Simulation summary

rock-salt potassium iodide
functional: revPBE
remark: of the electrons alone, at long wavelengths
index of refraction: 1.62
linear birefringence: 0.000
experiment: refractive index = 1.62 (at 10600 nm)

corundum-type Nb2Mg4O9
functional: DFT (r2SCAN)
remark: of the electrons alone, at long wavelengths
index of refraction: 1.94
linear birefringence: 0.0163